NaSeCN (R3m) by r²SCAN => total magnetic moment per formula unit 0.00 μB
YbVO4 (I41/amd) by optB86b-vdW => net magnetic moment per f.u. 1.00 μ_B
cubic In₄V (Im-3m) by mBEEF (remark: another spin order may be lower) => total spin moment 1.01 μB per formula unit
tetragonal Ba₃F₂In₂O₅ (I4/mmm) by r²SCAN => total spin moment 0.00 μB/formula unit